* CaAg₄Cl₆ [Cm]: r2SCAN+rVV10 volume of the unit cell (22 atoms) 501.2 Å³
* TiMoN2 [P-3m1]: SevenNet-l3i5 (machine-learned potential) volume of the unit cell 40.52 Å³, number of formula units Z 1
* YMgInAl [Pmmm]: DFT (r2SCAN) volume of the unit cell 89.44 Å³, number of formula units Z 1
* MgAgIn [F4̄3m]: optPBE-vdW volume of the unit cell (12 atoms) 285.6 Å³
* ordered LiBiSe₀.₂₅S₀.₇₅ [Cm]: SOGGA volume of the unit cell (24 atoms) 569.7 Å³, volume per atom 23.74 Å³
* Rh [Fm3̄m]: PBE+rVV10L volume of the unit cell (4 atoms) 55.54 Å³
* beta-Pt₂Si: SevenNet-0 (machine-learned potential) volume of the unit cell (9 atoms) 134.1 Å³
* GaAl₂BP₄ [Amm2]: DFT-PBEsol volume of the unit cell (16 atoms) 287.9 Å³, volume per atom 18.00 Å³
* BiTiO₃ [Cc]: r2SCAN+U+rVV10 volume of the unit cell 540.8 Å³, number of atoms in the cell 40
* NaGeSbTe₃ [Cm]: DFT-PBEsol volume of the unit cell (12 atoms) 348.9 Å³
* ordered MnSi₀.₅Ge₀.₅ [P2₁]: DFT (r2SCAN) (remark: doubtful) volume of the unit cell (8 atoms) 101.0 Å³
* Sc₄C₂SbP [P6̄m2]: DFT (LDA) volume of the unit cell (8 atoms) 127.5 Å³
* CsRuBr₆ [F4̄3m]: r2SCAN+rVV10 volume of the unit cell (Z = 4) 1128 Å³
* GaSc₂Al₂N₅ [C2]: HISS volume of the unit cell 239.1 Å³, number of formula units Z 2, volume per atom 11.96 Å³
* Na₂RuTaO₆ [P2₁/c]: hybrid DFT (HSE06) volume of the unit cell (Z = 2) 224.6 Å³, volume per atom 11.23 Å³
* HgLaScCd [F-43m]: HSE03 volume of the unit cell 421.8 Å³, number of atoms in the cell 16